DFT-r2SCAN gives Pt2Sn5 (space group R-3m) an unscreened intraband plasma energy of 5.08 eV, an unscreened plasma energy (minimum over polarisation directions) of 4.90 eV, a lowest bulk plasmon energy of 13.62 eV, a negative of the ratio of the real to the imaginary part of the permittivity at 633 nm of 0.17, a solar absorptance of an opaque sample of 31 % and a VLT (10 nm film) of 13 %. DFT-r2SCAN gives Sr4Ag2N (space group I4/mmm) an unscreened intraband plasma energy of 2.73 eV, an unscreened plasma energy (minimum over polarisation directions) of 2.50 eV, a lowest bulk plasmon energy of 2.35 eV, a transparency window width above the plasmon energy of 0.00 eV, a solar absorptance of an opaque sample of 53 % and a VLT (10 nm film) of 56 %. DFT-r2SCAN predicts that SrGa4Al2 (space group Immm) has an unscreened intraband plasma energy of 4.94 eV, an unscreened plasma energy (minimum over polarisation directions) of 2.61 eV, a lowest bulk plasmon energy of 13.38 eV, a solar absorptance of an opaque sample of 39 %, a VLT (10 nm film) of 12 % and a hyperbolic spectral bandwidth Δ(ħω) of 0.15 eV. DFT-r2SCAN gives Ta2Ru3In (space group P4/mmm) an unscreened intraband plasma energy of 3.35 eV, an unscreened plasma energy (minimum over polarisation directions) of 0.97 eV, a lowest bulk plasmon energy of 16.52 eV, a solar absorptance of an opaque sample of 47 %, a VLT (10 nm film) of 17 % and a hyperbolic spectral bandwidth Δ(ħω) of 0.13 eV. DFT-r2SCAN predicts that SrMg6Zn6 (space group Immm) has an unscreened intraband plasma energy of 5.36 eV, an unscreened plasma energy (minimum over polarisation directions) of 4.93 eV, a lowest bulk plasmon energy of 11.66 eV, a negative of the ratio of the real to the imaginary part of the permittivity at 633 nm of 1.3, a solar absorptance of an opaque sample of 21 % and a VLT (10 nm film) of 19 %. DFT-r2SCAN predicts that Mg2Au2Ga3 (space group C2/m) has an unscreened intraband plasma energy of 6.46 eV, an unscreened plasma energy (minimum over polarisation directions) of 5.78 eV, a lowest bulk plasmon energy of 12.22 eV, a negative of the ratio of the real to the imaginary part of the permittivity at 633 nm of 0.44, a solar absorptance of an opaque sample of 28 % and a VLT (10 nm film) of 17 %. DFT-r2SCAN gives Sc2TiAl (space group P4/mmm) an unscreened intraband plasma energy of 3.08 eV, an unscreened plasma energy (minimum over polarisation directions) of 2.85 eV, a lowest bulk plasmon energy of 14.35 eV, a negative of the ratio of the real to the imaginary part of the permittivity at 633 nm of 0.30, a solar absorptance of an opaque sample of 43 % and a VLT (10 nm film) of 30 %. DFT-r2SCAN predicts that AlTa4S8 (space group F-43m) has an unscreened intraband plasma energy of 1.57 eV, a lowest bulk plasmon energy of 21.62 eV, a solar absorptance of an opaque sample of 71 %, a VLT (10 nm film) of 59 % and a mean interband ε″ (800–2500 nm) of 3.7. DFT-r2SCAN predicts that LaIn6Sn (space group Cmmm) has an unscreened intraband plasma energy of 5.97 eV, an unscreened plasma energy (minimum over polarisation directions) of 5.84 eV, a lowest bulk plasmon energy of 11.65 eV, a negative of the ratio of the real to the imaginary part of the permittivity at 633 nm of 1.3, a solar absorptance of an opaque sample of 20 % and a VLT (10 nm film) of 19 %. DFT-r2SCAN gives SrLaIr4Ge4 (space group P4/mmm) an unscreened intraband plasma energy of 4.06 eV, an unscreened plasma energy (minimum over polarisation directions) of 3.21 eV, a lowest bulk plasmon energy of 14.87 eV, a solar absorptance of an opaque sample of 50 %, a VLT (10 nm film) of 34 % and a hyperbolic spectral bandwidth Δ(ħω) of 0.29 eV. DFT-r2SCAN predicts that FeCu3 (space group P4/mmm) has an unscreened intraband plasma energy of 5.51 eV, an unscreened plasma energy (minimum over polarisation directions) of 4.60 eV, a lowest bulk plasmon energy of 11.15 eV, a negative of the ratio of the real to the imaginary part of the permittivity at 633 nm of 0.66, a solar absorptance of an opaque sample of 28 % and a VLT (10 nm film) of 25 %. DFT-r2SCAN gives SrPdAg (space group Cmcm) an unscreened intraband plasma energy of 4.94 eV, an unscreened plasma energy (minimum over polarisation directions) of 3.94 eV, a lowest bulk plasmon energy of 6.54 eV, a negative of the ratio of the real to the imaginary part of the permittivity at 633 nm of 0.56, a solar absorptance of an opaque sample of 40 % and a VLT (10 nm film) of 49 %. DFT-r2SCAN predicts that Ra4Au (space group Pm-3m) has an unscreened intraband plasma energy of 2.24 eV, a lowest bulk plasmon energy of 3.99 eV, a transparency window width above the plasmon energy of 0.00 eV, a negative of the ratio of the real to the imaginary part of the permittivity at 633 nm of 0.60, a solar absorptance of an opaque sample of 40 % and a VLT (10 nm film) of 42 %. DFT-r2SCAN gives HoRh6Ge4 (space group P-6m2) an unscreened intraband plasma energy of 3.15 eV, an unscreened plasma energy (minimum over polarisation directions) of 2.97 eV, a lowest bulk plasmon energy of 20.01 eV, a solar absorptance of an opaque sample of 45 %, a VLT (10 nm film) of 24 % and a hyperbolic spectral bandwidth Δ(ħω) of 0.00 eV. DFT-r2SCAN predicts that ScTiGa6 (space group P4/mmm) has an unscreened intraband plasma energy of 5.73 eV, an unscreened plasma energy (minimum over polarisation directions) of 5.57 eV, a lowest bulk plasmon energy of 14.93 eV, a solar absorptance of an opaque sample of 35 %, a VLT (10 nm film) of 14 % and a hyperbolic spectral bandwidth Δ(ħω) of 0.00 eV. DFT-r2SCAN predicts that Ta2Ni3Pd4 (space group C2/m) has an unscreened intraband plasma energy of 3.26 eV, an unscreened plasma energy (minimum over polarisation directions) of 2.79 eV, a solar absorptance of an opaque sample of 42 %, a VLT (10 nm film) of 15 %, a hyperbolic spectral bandwidth Δ(ħω) of 0.00 eV and a mean interband ε″ (800–2500 nm) of 37.